First-principles data

Formula & Symmetry & Theory & Result \\
\hline
CuInP₂Se₆ & #159 & r2SCAN+rVV10 & cell volume (20 atoms) 481.4 Å³ \\
MnP-type WP & Pnma & r2SCAN & unit-cell volume (8 atoms) 116.3 Å³ \\
HoFe₂Al₉ & #191 & PBE & unit-cell volume (Z = 1) 196.8 Å³ \\
Ir₂B & #194 & optPBE-vdW & conventional cell volume 73.45 Å³; number of atoms in the cell 6 \\
SiP₂OF₂ & #1 & r2SCAN+rVV10 & unit cell volume 1187 Å³; number of atoms in the cell 72 \\
CoNi₂Ga & #123 & LDA & unit-cell volume (Z = 1) 42.84 Å³; volume per atom 10.71 Å³ \\
BiGaO₃ & #8 & r2SCAN & cell volume (10 atoms) 130.3 Å³ \\
elpasolite Cs₂NaLuF₆ & - & r2SCAN+rVV10 & cell volume V (40 atoms) 704.8 Å³ \\
In₂PSb & #123 & PBE & cell volume V 102.9 Å³; number of formula units Z 1; volume per atom 25.73 Å³ \\
NbPdTe2 & P21/c & r2SCAN+D3(BJ) & unit-cell volume 388.9 Å³; number of formula units Z 4 \\
InAsS3 & Cmc21 & rev-vdW-DF2 & volume of the unit cell (20 atoms) 438.8 Å³ \\
BS & #194 & optB86b-vdW & cell volume (8 atoms) 109.6 Å³ \\
Ge₄TeS₃ & #31 & r2SCAN+rVV10 & cell volume 366.7 Å³; number of atoms in the cell 16 \\
Al₆C₃N₂ & #166 & r2SCAN & unit cell volume (hexagonal axes, Z = 12) 1468 Å³ \\
Ga2TaNb2S6 & R32 & r2SCAN+rVV10 & unit cell volume (hexagonal axes) 678.1 Å³; number of atoms in the cell 33 \\
Cu2InGaS4 & I-4 & r2SCAN & cell volume 318.0 Å³; number of formula units Z 2; volume per atom 19.87 Å³ \\
KTbSnCl₆ & #163 & r2SCAN+rVV10 & conventional cell volume 565.0 Å³; number of formula units Z 2 \\
HfPd2 & Fmmm & TM & volume of the conventional unit cell 198.4 Å³; number of atoms in the cell 12 \\
Al3PAs2 & P3m1 & revPBE+D3(BJ) & unit cell volume (Z = 1) 128.0 Å³; volume per atom 21.33 Å³ \\
Na₄ZnAs₂ & #166 & r2SCAN & cell volume (hexagonal axes, 21 atoms) 561.1 Å³ \\
Ti2Cd & I4/mmm & r2SCAN & unit-cell volume (Z = 2) 109.0 Å³ \\
MgZn₂Cl₆ & #12 & rVV10 & volume of the unit cell 391.7 Å³; number of atoms in the cell 18 \\
Li₂AuAl₃O₆ & #12 & SevenNet-l3i5 (machine-learned potential) & conventional cell volume 253.0 Å³; number of formula units Z 2 \\
Os₃Ge & #221 & MACE-MPA-0 (machine-learned potential) & unit-cell volume 57.62 Å³; number of atoms in the cell 4; volume per atom 14.40 Å³ \\